Simulation summary

r2SCAN+rVV10 gives ZrO2 (110) (Pca21) covered by GeTe (110) (Fm-3m) a W_sep of 0.78 J/m², a shortest nearest-neighbor distance across the interface of 1.88 angstrom and an interfacial dipole energy of 1.18 eV.
r2SCAN+rVV10 gives Pm-3m ScF3(110) on I4/mmm Na2HgO2(110) a W_sep of 0.99 J/m², a shortest nearest-neighbor distance across the interface of 2.03 angstrom and an interfacial dipole energy of 3.87 eV.
r2SCAN+rVV10 gives AlP (110) (F-43m) covered by Al2O3 (100) (C2/m) a W_sep of 0.457 J/m², a shortest nearest-neighbor distance across the interface of 1.91 angstrom and an interfacial dipole energy of -1.02 eV.
r2SCAN+rVV10 gives the Fe (110)/SrO-terminated SrTiO3 (001) interface (remark: this method failed a lab check: a work of adhesion's change between two substrates) a W_sep of 1.13 J/m², a W_ad (capped at 2γ_metal) of 1.13 J/m² and a contact angle θ of 127 °.